DFT results

| Compound | Space group | Functional | Remark | Result |
|---|---|---|---|---|
| Al3 Cu1 Ni4 | P4/mmm | PET-OMat-S (machine-learned potential) | - | unit cell volume 94.44 Å³; number of atoms in the cell 8; volume per atom 11.80 Å³ |
| Au1 H6 Li1 Rb2 | I4/mmm | r2SCAN | - | conventional cell volume 319.9 Å³; number of formula units Z 2; volume per atom 15.99 Å³ |
| C1 Ge3 Pb4 | P3m1 | PBEsol | - | conventional cell volume 212.5 Å³; number of atoms in the cell 8 |
| potassium peroxide (KO) | C2/m | r2SCAN | - | cell volume V 154.8 Å³; number of atoms in the cell 8; volume per atom 19.36 Å³ |
| In4 Pd1 Sr1 | Cmcm | HSE06 | - | cell volume (24 atoms) 595.7 Å³; volume per atom 24.82 Å³ |
| Y2Rh2Ir3B4 | Fmmm | r2SCAN | - | cell volume (Z = 4) 601.5 Å³ |
| Au7 Cu2 In2 | Immm | r2SCAN | - | cell volume V (Z = 2) 393.9 Å³ |
| Ni2 Th1 Zn3 | P6/mmm | r2SCAN | - | conventional cell volume 94.26 Å³; number of formula units Z 1; volume per atom 15.71 Å³ |
| Hf3 N8 Si3 | P-6 | PET-OMat-S (machine-learned potential) | - | conventional cell volume 191.4 Å³; number of formula units Z 1 |
| As2 Ca1 Mg2 | P-3m1 | MACE-MPA-0+D3(BJ) (machine-learned potential) | - | unit-cell volume (Z = 1) 113.6 Å³; volume per atom 22.71 Å³ |
| Li2 Ni3 Si1 | P6_3/mmc | r2SCAN | - | volume of the unit cell (Z = 2) 143.8 Å³; volume per atom 11.98 Å³ |
| Nb3 W4 | Cm | optB88-vdW | - | unit cell volume 235.0 Å³; number of formula units Z 2; volume per atom 16.78 Å³ |
| NiPt | R-3m | PBE | - | unit-cell volume (hexagonal axes, Z = 3) 81.36 Å³; volume per atom 13.56 Å³ |
| Ge3 Se1 Te2 | P-3m1 | r2SCAN | - | unit-cell volume 149.9 Å³; number of atoms in the cell 6 |
| Ce1 Na1 Se2 | R-3m | PBEsol | - | cell volume V (hexagonal axes, Z = 3) 319.6 Å³ |
| Ba1 C1 F2 O3 Zn1 | P6_3/m | r2SCAN | - | cell volume 200.2 Å³; number of formula units Z 2 |
| zirconium silicate (ZrSiO4) | I4_1/amd | PET-OMAD-S (machine-learned potential) | - | volume of the conventional unit cell (24 atoms) 261.7 Å³ |
| Hf5 Ir4 Pd1 | P4/mmm | PBEsol | - | cell volume V 170.2 Å³; number of atoms in the cell 10; volume per atom 17.02 Å³ |
| As1 W1 | Pnma | SevenNet-l3i5 (machine-learned potential) | - | cell volume V (8 atoms) 132.9 Å³ |
| Br2 Fe1 N2 U1 | Cmcm | r2SCAN+rVV10 | - | cell volume (24 atoms) 463.9 Å³ |
| defect chalcopyrite mercury thiogallate | - | LDA | - | volume of the conventional unit cell (Z = 2) 302.3 Å³; volume per atom 21.59 Å³ |
| Al8 Co3 Ni4 Rh1 | P4/mmm | LDA | - | unit cell volume 182.5 Å³; number of formula units Z 1; volume per atom 11.40 Å³ |
| α-CsSnI3 | Pm-3m | rSCAN | - | volume of the unit cell (Z = 1) 244.5 Å³ |
| Ni1 Rh5 | P4/mmm | PBEsol | - | unit-cell volume 78.04 Å³; number of formula units Z 1 |
| MgI2 | Pnnm | r2SCAN+rVV10 | - | cell volume V (6 atoms) 202.6 Å³ |
| As1 Te1 U1 | P4/nmm | r2SCAN | - | unit-cell volume 157.4 Å³; number of formula units Z 2 |
| Ge1 La1 Re4 Si1 | Amm2 | r2SCAN | - | unit-cell volume 249.2 Å³; number of atoms in the cell 14 |
| Au1 Pt1 Ti6 | Pm-3 | PET-MAD-S 1.6 (machine-learned potential) | - | unit cell volume 130.0 Å³; number of formula units Z 1; volume per atom 16.25 Å³ |
| Ag1 Bi1 O2 | P2_1/m | r2SCAN+rVV10 | - | unit cell volume (Z = 2) 139.0 Å³; volume per atom 17.37 Å³ |
| InS | Pnnm | MACE-MPA-0 (machine-learned potential) | doubtful: it relaxed to a cell whose proportions differ from the given one's by over 8% | unit cell volume 199.4 Å³; number of formula units Z 4 |
| Cd3 Pb1 S4 | Pm | LAK | - | unit cell volume 230.3 Å³; number of formula units Z 1; volume per atom 28.79 Å³ |
| Ga1 In1 Ni1 Zr6 | P-6 | OFR2 | - | unit-cell volume 182.8 Å³; number of atoms in the cell 9 |